Calculated properties

We ran PBEsol on TiRuAl (Amm2, orthorhombic) and found that its conventional cell volume is 363.7 Å³ and its number of formula units Z is 8.
We ran r2SCAN on HgAlSbTe (R3m) and found that its cell volume V (hexagonal axes, 12 atoms) is 386.0 Å³.
We ran PBEsol on SnSi₂ (Pm, monoclinic) and found that its cell volume is 292.2 Å³ and its number of atoms in the cell is 12.
We ran PBEsol on Cd₂STe (P3m1, trigonal) and found that its unit cell volume is 116.1 Å³ and its number of formula units Z is 1.
We ran r2SCAN on KSbS₂ (C2/c, monoclinic) and found that its cell volume V is 477.3 Å³, its number of atoms in the cell is 16 and its volume per atom is 29.83 Å³.
When MoGeSi (I4mm) is calculated with PET-MAD-S 1.6 (machine-learned potential), the cell volume is 84.74 Å³ and the number of atoms in the cell is 6.
When Y₂In₃Ga₃P₈ (P3m1, trigonal) is calculated with PET-OMat-S (machine-learned potential), the cell volume V is 406.4 Å³, the number of atoms in the cell is 16 and the volume per atom is 25.40 Å³.
When In₃GaAs₃Sb (R3m, rhombohedral) is calculated with PET-OMat-S (machine-learned potential), the volume of the conventional unit cell (hexagonal axes) is 713.8 Å³ and the number of atoms in the cell is 24.
When YPd15Sn4 (P4/mmm) is calculated with r2SCAN, the unit cell volume (20 atoms) is 325.8 Å³ and the volume per atom is 16.29 Å³.
When Zn₄SSe₃ (P3m1, trigonal) is calculated with HSE06, the cell volume is 178.9 Å³ and the number of atoms in the cell is 8.
When AgTlSe₂ (R3̄m, rhombohedral) is calculated with LDA, the volume of the unit cell (hexagonal axes, Z = 3) is 265.5 Å³.
When TbB₄ (P4/mbm, tetragonal) is calculated with BLYP, the unit cell volume (20 atoms) is 209.2 Å³.
When SrMgZnSb₂O₈ (P3, trigonal) is calculated with MACE-MPA-0 (machine-learned potential), the volume of the unit cell is 232.9 Å³ and the number of atoms in the cell is 13.
When WSSe (R3m, rhombohedral) is calculated with optB88-vdW, the unit cell volume (hexagonal axes) is 177.3 Å³, the number of atoms in the cell is 9 and the volume per atom is 19.70 Å³.
We ran HSE06 on Ag₂ZnSiS₂Se₂ (Fmm2, orthorhombic) and found that its unit cell volume is 724.9 Å³, its number of atoms in the cell is 32 and its volume per atom is 22.65 Å³.
We ran HISS on CuGaSe₂ (P4̄m2, tetragonal) and found that its volume of the unit cell (Z = 1) is 87.03 Å³.
When SrIrRhO6 (P-31m) is calculated with PBEsol (remark: doubtful), the unit cell volume is 245.1 Å³ and the number of formula units Z is 2.
We ran PBEsol on Pb₂SSe (R3̄m, rhombohedral) and found that its conventional cell volume (hexagonal axes) is 324.4 Å³ and its number of formula units Z is 3.
We ran r2SCAN+U on Ni₃In₂O₆ (C2/m, monoclinic) and found that its unit cell volume (22 atoms) is 246.6 Å³.
When NiAs-type IrSb is calculated with r2SCAN, the unit cell volume (Z = 2) is 78.16 Å³ and the volume per atom is 19.54 Å³.
We ran r2SCAN0 on monoclinic SrAl₂O₄ and found that its unit cell volume is 378.0 Å³ and its number of atoms in the cell is 28.
We ran r2SCAN+rVV10 on Li2CaS2 (P-3m1) and found that its cell volume V is 91.40 Å³ and its number of atoms in the cell is 5.
When PuSc₂Ru (Cmmm, orthorhombic) is calculated with PBE, the unit-cell volume is 341.0 Å³ and the number of formula units Z is 4.
We ran SevenNet-l3i5 (machine-learned potential) on BaIn2Al2 (Imm2) and found that its volume of the conventional unit cell (Z = 2) is 272.2 Å³.